DFT results

Within r2SCAN meta-GGA, Ca2LuRuO6 (space group P21/c) is found to have a hull distance of 0.0 meV atom⁻¹, a cohesive energy of 5.93 eV atom⁻¹ and a density ρ of 6.04 g cm⁻³.

Ca2TaMoO6 (space group P2_1/m, no. 11) was studied in r2SCAN+U, where its hull distance equals 0.0 meV atom⁻¹, its density ρ equals 6.14 g cm⁻³ and its DFT+SOC formation energy equals -3.075 eV atom⁻¹.

BaSrGeO4 (space group P2_12_12_1, no. 19) was studied in r2SCAN meta-GGA, where its hull distance equals 0.0 meV atom⁻¹, its cohesive energy equals 5.47 eV atom⁻¹ and its density ρ equals 5.47 g cm⁻³.

Within r2SCAN+rVV10, RbKHfTe3 (space group P2_1/m, no. 11) is found to have a hull distance of 5 meV atom⁻¹, a cohesive energy of 3.83 eV atom⁻¹, a density ρ of 5.34 g cm⁻³ and a DFT+SOC formation energy of -1.167 eV atom⁻¹.